DFT results

Q: What does rev-vdW-DF2 give for thallium indium sulfide (R3̄m)?
A: The volume of the unit cell (hexagonal axes) is 290.5 Å³ and the number of atoms in the cell is 12.

Task: estimate the SevenNet-l3i5 (machine-learned potential) result for CsRbLi4Cl6 (C2/m).
Answer: volume of the unit cell 590.2 Å³ and number of formula units Z 2

Task: estimate the DFT (PBEsol) result for MgBe3Se3Te (Pmm2).
Answer: volume of the unit cell 162.2 Å³ and number of formula units Z 1

Task: estimate the DFT-LDA result for ScInAl2O6 (P-3m1).
Answer: volume of the unit cell 103.3 Å³ and number of atoms in the cell 10

Task: estimate the r²SCAN+rVV10 result for Ge1 Li3 Se3 (R3̄).
Answer: volume of the unit cell (hexagonal axes) 1026 Å³, number of atoms in the cell 42 and volume per atom 24.44 Å³

Task: estimate the PET-OMat-S (machine-learned potential) result for Ba2 Ga1 In3 Pt4 (P4̄m2).
Answer: volume of the unit cell (10 atoms) 245.9 Å³

Q: What does SevenNet-l3i5 (machine-learned potential) give for HfV3CN3 (Amm2)?
A: The volume of the unit cell (16 atoms) is 153.3 Å³.

Q: What does HSE06 hybrid DFT give for Sc6As4TeS (C2/m)?
A: The volume of the unit cell is 495.7 Å³ and the number of atoms in the cell is 24.